Simulation summary

DFT (PBEsol) run on Ni4Be5Si2 (space group No. 164) finished: ΔEf = -0.43 eV/atom
r2SCAN meta-GGA run on Cu4Zr7S16 (space group No. 160) finished: energy above the hull (EAH) = 0.0 meV atom⁻¹, cohesive energy = 5.27 eV/atom, theoretical density = 4.10 g cm⁻³
r²SCAN+rVV10 run on PaOAt2 (space group No. 160) finished: energy above the hull (EAH) = 0.0 meV atom⁻¹, theoretical density = 9.73 g cm⁻³, formation energy E_f calculated with spin–orbit coupling (SOC) = -1.943 eV/atom
r²SCAN+rVV10 run on P2/c MgWO4(110) on P43212 ZnP2(001) finished: work of separation W_sep = 0.520 J/m2, minimum distance across the interface d_min = 1.99 angstrom, interfacial dipole shift = 0.0706 eV
r2SCAN meta-GGA run on Ir5In2Sn5 (space group No. 107) finished: C11 = 245 GPa, C12 = 131 GPa, C13 = 102 GPa, C33 = 236 GPa, C44 = 52.6 GPa, C66 = 93.5 GPa
r²SCAN+U run on TlFeOsO6 (space group No. 149) finished: CIE L* = 61, a* value = 2, CIELAB b* = 3, metric chroma C*ab = 3
r2SCAN meta-GGA run on Y2Rh3Ga (space group No. 166) finished: a-axis resistivity at room temperature = 35 μΩ-cm, electrical resistivity along the c axis at room temperature = 16 μΩ-cm
r2SCAN meta-GGA run on Ca3Ag5Ga6 (space group Immm) finished: bare plasma frequency ωpl = 4.36 eV, √⟨v_F²⟩ = 6.40 ×10⁵ m/s, resistivity–mean free path product (ρλ) = 18.2 ×10⁻¹⁶ Ω m², smallest intraband plasma frequency = 3.32 eV, maximum plasma energy ħω_p = 5.31 eV, ρλ product along the best axis = 13.0 ×10⁻¹⁶ Ω m²
r2SCAN meta-GGA run on Ti2FeCo (space group No. 123) finished: Re(ε) at 633 nm = 7.6, imaginary dielectric function ε2(633 nm) = 25
r²SCAN with HSE06 band edges run on Ca4Al6O13 (space group I-43m), O vacancy, site 2a at 0 0 0, in the growth that favours it most (remark: further charges may be stable) finished: energy of formation for net charge +2 with the electron chemical potential at the VBM = -4.86 eV, energy of formation for net charge +1 with the electron chemical potential at the VBM = -3.17 eV, energy of formation for net charge 0 with the electron chemical potential at the VBM = 0.63 eV
r2SCAN meta-GGA run on Au3Zn4 (space group No. 71) finished: cell volume per atom = 15.5 Å^3/atom
r²SCAN+rVV10 run on RbPbCuS2 (space group No. 13) finished: energy above the hull (EAH) = 54 meV atom⁻¹, cohesive energy = 3.57 eV/atom, theoretical density = 4.89 g cm⁻³, formation energy E_f calculated with spin–orbit coupling (SOC) = -0.690 eV/atom
r²SCAN + spin-orbit coupling run on n = 2 Ruddlesden–Popper Ba3Hf2S7 (remark: The undoped crystal's own electrons and holes change the coefficient by 10 μV/K or more up to 10¹⁸ per cm³ at 900 K, and the second set's often at heavier doping and lower temperature too. Those values hang on the gap, and on giving electrons and holes the same relaxation time. r2SCAN usually makes a gap too narrow. HSE06 gives these bands a gap of 1.49 eV) finished: intrinsic electrical conductivity divided by the relaxation time at 600 K = 0.00056 ×10¹⁸ per Ω m s, intrinsic electrical conductivity divided by the relaxation time at 900 K = 0.028 ×10¹⁸ per Ω m s
r²SCAN + spin-orbit coupling run on AlGeO3 (space group No. 162), valence-band holes finished: maximum power factor per unit relaxation time (PF/τ) for Seebeck magnitudes ≥ 100 μV/K at room temperature = 5.5 ×10¹⁰ W/(m K² s)
r²SCAN+rVV10 with HSE06 band edges run on P63/mmc Ti2GaN (0001) deposited on R-3c NdAlO3 (10-11) (remark: this method failed a lab check: a barrier's change between two metals on one substrate; 4f levels left out) finished: Ec − EF at the interface = 1.62 eV, EF − Ev at the interface = 4.06 eV
r2SCAN meta-GGA run on Rb2AlF6 (space group No. 164) finished: density of states within about 0.2 eV of the Fermi energy = 1.623 states/eV per atom, G_Hill = 14.33 GPa, modulus of elasticity (Hill average) = 37.41 GPa, c11 = 57.25 GPa, c12 = 24.32 GPa, c13 = 21.91 GPa